Calculated properties

crystal & space group & functional & remark & result \\
\hline
ordered YTe0.2Se0.8 & C2/m, #12 & r2SCAN+rVV10 & - & bare intraband plasma frequency ħω_p 4.46 eV; minimum unscreened plasma energy over polarizations 3.80 eV; lowest plasmon energy 16.76 eV; −Re(ε)/Im(ε) at a wavelength of 633 nm 1.5; total solar absorptance of an opaque surface 36 %; daylight transmittance of a 10 nm film 72 % \\
amorphous AsSbSe (atomic ratio As:Sb:Se = 33:26:41) & - & r2SCAN with HSE06's shift & a learned potential made the glass & refractive index at 1550 nm 3.670 \\